DFT results

1. Pd₂Ag (C2/m, No. 12): r2SCAN Drude plasma energy ħΩ_p 4.69 eV, Fermi velocity v_F (rms) 3.73 ×10⁵ m/s, bulk resistivity × electron mean free path 9.95 ×10⁻¹⁶ Ω m², plasma frequency along the direction where it is lowest 4.06 eV, plasma frequency along the direction where it is highest 5.55 eV, resistivity scaling figure of merit ρλ for the best axis 6.58 ×10⁻¹⁶ Ω m²
2. Ca₂LaAu₃ (P4/mmm, No. 123): r2SCAN Drude plasma energy ħΩ_p 5.02 eV, Fermi velocity v_F (rms) 6.25 ×10⁵ m/s, bulk resistivity × electron mean free path 13.0 ×10⁻¹⁶ Ω m², plasma frequency along the direction where it is lowest 4.52 eV, plasma frequency along the direction where it is highest 5.26 eV, resistivity scaling figure of merit ρλ for the best axis 11.7 ×10⁻¹⁶ Ω m²
3. CoNi₃Rh₃ (P6₃/m, No. 176): r2SCAN Drude plasma energy ħΩ_p 4.16 eV, Fermi velocity v_F (rms) 3.00 ×10⁵ m/s, bulk resistivity × electron mean free path 11.2 ×10⁻¹⁶ Ω m², plasma frequency along the direction where it is lowest 4.08 eV, plasma frequency along the direction where it is highest 4.31 eV, resistivity scaling figure of merit ρλ for the best axis 10.6 ×10⁻¹⁶ Ω m²
4. HfTiZnGa (I-4m2, No. 119): r2SCAN Drude plasma energy ħΩ_p 2.95 eV, Fermi velocity v_F (rms) 3.04 ×10⁵ m/s, bulk resistivity × electron mean free path 18.8 ×10⁻¹⁶ Ω m², plasma frequency along the direction where it is lowest 2.14 eV, plasma frequency along the direction where it is highest 3.28 eV, resistivity scaling figure of merit ρλ for the best axis 15.5 ×10⁻¹⁶ Ω m²
5. K2CeUS4 (P2/m): r²SCAN+rVV10 Drude plasma energy ħΩ_p 0.17 eV, Fermi velocity v_F (rms) 1.49 ×10⁵ m/s, plasma frequency along the direction where it is lowest 0.11 eV, plasma frequency along the direction where it is highest 0.22 eV, transport spin polarization 100 %
6. Ag₆Au₅Sn (Immm, No. 71): r2SCAN Drude plasma energy ħΩ_p 6.80 eV, Fermi velocity v_F (rms) 10.9 ×10⁵ m/s, bulk resistivity × electron mean free path 12.0 ×10⁻¹⁶ Ω m², plasma frequency along the direction where it is lowest 5.96 eV, plasma frequency along the direction where it is highest 7.48 eV, resistivity scaling figure of merit ρλ for the best axis 10.1 ×10⁻¹⁶ Ω m²
7. MgAu₆Zn₈ (R-3, No. 148): r2SCAN Drude plasma energy ħΩ_p 6.45 eV, Fermi velocity v_F (rms) 9.48 ×10⁵ m/s, bulk resistivity × electron mean free path 11.9 ×10⁻¹⁶ Ω m², plasma frequency along the direction where it is lowest 6.37 eV, plasma frequency along the direction where it is highest 6.63 eV, resistivity scaling figure of merit ρλ for the best axis 10.9 ×10⁻¹⁶ Ω m²
8. Y₃Mg₃Pd₂Au (P-62m, No. 189): r2SCAN Drude plasma energy ħΩ_p 3.55 eV, Fermi velocity v_F (rms) 3.56 ×10⁵ m/s, bulk resistivity × electron mean free path 16.7 ×10⁻¹⁶ Ω m², plasma frequency along the direction where it is lowest 2.65 eV, plasma frequency along the direction where it is highest 4.87 eV, resistivity scaling figure of merit ρλ for the best axis 8.84 ×10⁻¹⁶ Ω m²
9. La₂Ni₃Ru (R-3m, No. 166): r2SCAN Drude plasma energy ħΩ_p 3.18 eV, Fermi velocity v_F (rms) 3.23 ×10⁵ m/s, bulk resistivity × electron mean free path 16.2 ×10⁻¹⁶ Ω m², plasma frequency along the direction where it is lowest 3.00 eV, plasma frequency along the direction where it is highest 3.51 eV, resistivity scaling figure of merit ρλ for the best axis 13.1 ×10⁻¹⁶ Ω m²
10. BaCu₃ (P6₃/mmc, No. 194): r2SCAN Drude plasma energy ħΩ_p 3.88 eV, Fermi velocity v_F (rms) 4.93 ×10⁵ m/s, bulk resistivity × electron mean free path 19.5 ×10⁻¹⁶ Ω m², plasma frequency along the direction where it is lowest 2.33 eV, plasma frequency along the direction where it is highest 4.46 eV, resistivity scaling figure of merit ρλ for the best axis 15.7 ×10⁻¹⁶ Ω m²
11. CuIn₄SnS₈ (R3m, No. 160): r2SCAN Drude plasma energy ħΩ_p 2.05 eV, Fermi velocity v_F (rms) 4.45 ×10⁵ m/s, bulk resistivity × electron mean free path 54.4 ×10⁻¹⁶ Ω m², plasma frequency along the direction where it is lowest 1.80 eV, plasma frequency along the direction where it is highest 2.16 eV, resistivity scaling figure of merit ρλ for the best axis 47.9 ×10⁻¹⁶ Ω m²
12. Ag₄Au₅In (P4/mmm, No. 123): r2SCAN Drude plasma energy ħΩ_p 7.67 eV, Fermi velocity v_F (rms) 11.5 ×10⁵ m/s, bulk resistivity × electron mean free path 10.3 ×10⁻¹⁶ Ω m², plasma frequency along the direction where it is lowest 7.65 eV, plasma frequency along the direction where it is highest 7.68 eV, resistivity scaling figure of merit ρλ for the best axis 10.2 ×10⁻¹⁶ Ω m²
13. Ag₅BiS₆ (C2/m, No. 12): r2SCAN Drude plasma energy ħΩ_p 3.09 eV, Fermi velocity v_F (rms) 4.20 ×10⁵ m/s, bulk resistivity × electron mean free path 23.1 ×10⁻¹⁶ Ω m², plasma frequency along the direction where it is lowest 1.45 eV, plasma frequency along the direction where it is highest 3.72 eV, resistivity scaling figure of merit ρλ for the best axis 16.7 ×10⁻¹⁶ Ω m²
14. Ta₂NiAs (Amm2, No. 38): r2SCAN Drude plasma energy ħΩ_p 3.68 eV, Fermi velocity v_F (rms) 4.27 ×10⁵ m/s, bulk resistivity × electron mean free path 16.2 ×10⁻¹⁶ Ω m², plasma frequency along the direction where it is lowest 3.47 eV, plasma frequency along the direction where it is highest 3.80 eV, resistivity scaling figure of merit ρλ for the best axis 15.6 ×10⁻¹⁶ Ω m²
15. Y2Zr3Ir2 (C2/m): r2SCAN Drude plasma energy ħΩ_p 3.05 eV, Fermi velocity v_F (rms) 2.98 ×10⁵ m/s, bulk resistivity × electron mean free path 16.8 ×10⁻¹⁶ Ω m², plasma frequency along the direction where it is lowest 2.41 eV, plasma frequency along the direction where it is highest 3.43 eV, resistivity scaling figure of merit ρλ for the best axis 13.2 ×10⁻¹⁶ Ω m²
16. ZrCrP (I4/mmm, No. 139): r2SCAN Drude plasma energy ħΩ_p 3.17 eV, Fermi velocity v_F (rms) 3.11 ×10⁵ m/s, bulk resistivity × electron mean free path 16.7 ×10⁻¹⁶ Ω m², plasma frequency along the direction where it is lowest 2.91 eV, plasma frequency along the direction where it is highest 3.29 eV, resistivity scaling figure of merit ρλ for the best axis 15.5 ×10⁻¹⁶ Ω m²
17. CaInGaBi (Pmmm, No. 47): r²SCAN+rVV10 Drude plasma energy ħΩ_p 6.57 eV, Fermi velocity v_F (rms) 10.5 ×10⁵ m/s, bulk resistivity × electron mean free path 12.6 ×10⁻¹⁶ Ω m², plasma frequency along the direction where it is lowest 6.28 eV, plasma frequency along the direction where it is highest 7.02 eV, resistivity scaling figure of merit ρλ for the best axis 11.2 ×10⁻¹⁶ Ω m²
18. CoRhP (P4/nmm): r2SCAN Drude plasma energy ħΩ_p 2.54 eV, Fermi velocity v_F (rms) 2.27 ×10⁵ m/s, bulk resistivity × electron mean free path 18.4 ×10⁻¹⁶ Ω m², plasma frequency along the direction where it is lowest 2.22 eV, plasma frequency along the direction where it is highest 2.68 eV, resistivity scaling figure of merit ρλ for the best axis 16.0 ×10⁻¹⁶ Ω m²
19. CaNi3 (R-3m): r2SCAN Drude plasma energy ħΩ_p 3.13 eV, Fermi velocity v_F (rms) 2.79 ×10⁵ m/s, bulk resistivity × electron mean free path 15.8 ×10⁻¹⁶ Ω m², plasma frequency along the direction where it is lowest 2.71 eV, plasma frequency along the direction where it is highest 3.32 eV, resistivity scaling figure of merit ρλ for the best axis 14.4 ×10⁻¹⁶ Ω m²
20. SrCu₂SbAs (P4/nmm, No. 129): r2SCAN Drude plasma energy ħΩ_p 4.40 eV, Fermi velocity v_F (rms) 6.69 ×10⁵ m/s, bulk resistivity × electron mean free path 18.1 ×10⁻¹⁶ Ω m², plasma frequency along the direction where it is lowest 2.18 eV, plasma frequency along the direction where it is highest 5.17 eV, resistivity scaling figure of merit ρλ for the best axis 13.4 ×10⁻¹⁶ Ω m²
21. Y3Ru3Zn8 (Immm): r2SCAN Drude plasma energy ħΩ_p 3.07 eV, Fermi velocity v_F (rms) 3.68 ×10⁵ m/s, bulk resistivity × electron mean free path 20.4 ×10⁻¹⁶ Ω m², plasma frequency along the direction where it is lowest 2.43 eV, plasma frequency along the direction where it is highest 4.06 eV, resistivity scaling figure of merit ρλ for the best axis 11.8 ×10⁻¹⁶ Ω m²
22. BaNiZn₁₁ (C2/m, No. 12): r2SCAN Drude plasma energy ħΩ_p 4.80 eV, Fermi velocity v_F (rms) 5.62 ×10⁵ m/s, bulk resistivity × electron mean free path 13.3 ×10⁻¹⁶ Ω m², plasma frequency along the direction where it is lowest 4.33 eV, plasma frequency along the direction where it is highest 5.51 eV, resistivity scaling figure of merit ρλ for the best axis 10.7 ×10⁻¹⁶ Ω m²
23. Cs2Au3Tl (Pmma): r2SCAN Drude plasma energy ħΩ_p 1.19 eV, Fermi velocity v_F (rms) 5.62 ×10⁵ m/s, bulk resistivity × electron mean free path 211 ×10⁻¹⁶ Ω m², plasma frequency along the direction where it is lowest 0.77 eV, plasma frequency along the direction where it is highest 1.63 eV, resistivity scaling figure of merit ρλ for the best axis 124 ×10⁻¹⁶ Ω m²
24. YPdAg (I4mm): r2SCAN Drude plasma energy ħΩ_p 4.41 eV, Fermi velocity v_F (rms) 5.42 ×10⁵ m/s, bulk resistivity × electron mean free path 14.5 ×10⁻¹⁶ Ω m², plasma frequency along the direction where it is lowest 4.32 eV, plasma frequency along the direction where it is highest 4.60 eV, resistivity scaling figure of merit ρλ for the best axis 12.6 ×10⁻¹⁶ Ω m²